DFT results

We ran DFT (PBEsol) on tungsten(VI) sulfide [P-421m] and found that its unit cell volume (Z = 4) is 399.4 Å³. When Ru2O2BrCl3 [C2] is calculated with rev-vdW-DF2, the unit cell volume (16 atoms) is 302.3 Å³ and the volume per atom is 18.90 Å³. We ran r2SCAN meta-GGA on Cd2BiSbO6 [R-3] and found that its cell volume V (hexagonal axes, Z = 3) is 427.3 Å³ and its volume per atom is 14.24 Å³. When C15 HfV2 [Fd-3m] is calculated with r2SCANh, the unit-cell volume (24 atoms) is 413.3 Å³. When Rb3MgMn2F9 [P-3m1] is calculated with r2SCAN+U, the volume of the conventional unit cell is 218.7 Å³ and the number of atoms in the cell is 15. We ran DFT (PBEsol) on CdMg2ZnSeTe3 [Amm2] and found that its unit-cell volume (16 atoms) is 486.3 Å³ and its volume per atom is 30.39 Å³. We ran r2SCAN meta-GGA on hexagonal Sc3In [P63/mmc] and found that its cell volume (8 atoms) is 185.1 Å³. When Ti3Pt [Pm-3n] is calculated with MEAM (force field), the cell volume V (Z = 2) is 131.8 Å³. When Al3P2As [Imm2] is calculated with DFT (PBEsol), the unit cell volume is 254.6 Å³ and the number of atoms in the cell is 12. When BiSbTe3 [Immm] is calculated with DFT-LDA, the volume of the unit cell is 631.4 Å³ and the number of formula units Z is 4. We ran r2SCAN meta-GGA on SiC2P4 [Pn-3m] and found that its unit-cell volume is 692.8 Å³, its number of atoms in the cell is 14 and its volume per atom is 49.48 Å³. When TiRuAu2 [P4/mmm] is calculated with r2SCAN meta-GGA, the cell volume V (Z = 1) is 62.61 Å³. When Cr4C3N [Pm-3m] is calculated with SevenNet-0 (machine-learned potential) (remark: not the ground state), the volume of the unit cell (Z = 1) is 68.71 Å³ and the volume per atom is 8.588 Å³. When KNaAsH [P3m1] is calculated with r2SCAN+D3(BJ)-ATM, the cell volume V is 95.90 Å³, the number of formula units Z is 1 and the volume per atom is 23.97 Å³. When C2H6N4Se2 [P21/c] is calculated with BEEF-vdW, the unit cell volume (28 atoms) is 365.3 Å³. We ran r2SCAN meta-GGA on Ti3Bi [Pm-3n] and found that its unit-cell volume is 148.1 Å³ and its number of formula units Z is 2. We ran r2SCAN+D3(BJ)-ATM+SOC on PtCu3 [Pm-3m] and found that its conventional cell volume (4 atoms) is 49.54 Å³. We ran r2SCAN+SOC on Zr2WMo3N6 [P312] and found that its unit cell volume is 128.2 Å³ and its number of formula units Z is 1. We ran r2SCAN meta-GGA on PdPtSn2 [P21/m] and found that its cell volume is 155.3 Å³ and its number of formula units Z is 2. When B6N5P [Cm] is calculated with GFN1-xTB (tight binding), the cell volume V is 255.2 Å³, the number of atoms in the cell is 24 and the volume per atom is 10.63 Å³. When In3AlSb2As2 [R3m] is calculated with PET-OMat-S (machine-learned potential), the cell volume (hexagonal axes, 24 atoms) is 752.2 Å³ and the volume per atom is 31.34 Å³. When Mo2RhAl [Pmmm] is calculated with r2SCAN meta-GGA, the unit cell volume (4 atoms) is 58.86 Å³. When VWCr4 [Pmma] is calculated with PET-OMat-S (machine-learned potential), the volume of the conventional unit cell (Z = 2) is 154.1 Å³ and the volume per atom is 12.84 Å³. When NdSeF [P4/nmm] is calculated with PET-OMat-S (machine-learned potential), the volume of the unit cell (6 atoms) is 118.6 Å³.